Simulation summary

lanthanum yttrium tantalum oxide LaYTa₂O₈ in No. 82 by GGA-PBEsol -> volume of the unit cell (Z = 2) 310.7 Å³, volume per atom 12.95 Å³
Zn₄S₂SeTe in No. 121 by vdW-DF-C09 -> volume of the unit cell 363.4 Å³, number of formula units Z 2